FeAlO4 [P21/c] by DFT-LDA (remark: not the ground state; doubtful: it includes the strain energy of another functional's geometry) -> E_form -2.22 eV per atom
Sc3MgGa [Cmcm, #63] by r2SCAN meta-GGA -> E_form -0.29 eV per atom
Pd2HfIn [Fm-3m, #225] by PET-OMATPES (a learned potential that was trained on r2SCAN), at its own relaxed structure and not DFT's -> E_form -0.74 eV per atom
Y2Au3GaAl4 [P-4m2, #115] by r2SCAN meta-GGA -> E_form -0.74 eV per atom
CdMg6S7 [R3m, #160] by HSE06 hybrid DFT -> E_form -1.46 eV per atom
Co4Ga3Ge [R3, #146] by r2SCAN meta-GGA -> E_form -0.12 eV per atom
La3Rh2In3Ge [P-62m, #189] by r2SCAN meta-GGA -> E_form -0.73 eV per atom
ordered SrBr0.75Cl1.25 [Pm, #6] by HSE06 hybrid DFT -> E_form -2.55 eV per atom